First-principles data

compound & symmetry & method & result \\
\hline
rutile TiO$_{2}$ & - & HSE06 & unit cell volume (Z = 2) 61.80 Å³ \\
CuAgAl$_{2}$Te$_{4}$ & I$\bar{4}$ & PBEsol & unit cell volume (16 atoms) 452.7 Å³; volume per atom 28.29 Å³ \\